crystal, symmetry, case, method, remark, electron effective mass [electron masses]
PtNaPO4, I4/mcm, -, EV93, doubtful, 2.20
K4Li2AlGaP4, I222, at 2 GPa, GGA-PBEsol, -, 0.72
Sr2Bi2Te5, P-3m1, -, "r2SCAN, over all directions", -, 0.28
Li2CaThS4, P2/m, -, r²SCAN, -, 0.79
GaNaSiS4, Cmcm, -, r²SCAN, -, 0.37
SrSn2Se4, I222, -, r2SCAN+rVV10, -, 0.35
SrMnHfN3, P21/m, -, r²SCAN, -, 1.40
NaPaOS2, Cmcm, -, r²SCAN, -, 6.40
In2YTlO6, R3, -, r²SCAN, -, 0.27
CaCsI2Br, P4/mmm, -, r2SCAN+rVV10, -, 0.59
LiCsSbCl6, P312, -, r2SCAN+rVV10, -, 10.00
BiNb2TaO10, Cm, P = 8 GPa, MS2, doubtful, 1.73
HfIn2Br6, R-3, -, r2SCAN+rVV10, -, 2.20
ordered In0.5Ga0.5Se, C2/m, "sheet, layer count 1", r2SCAN+D3(BJ), -, 0.18
Ag2TmDySe4, Cmm2, -, r²SCAN, -, 0.48
SnCr2K2S6, C2/m, -, r²SCAN, -, 2.00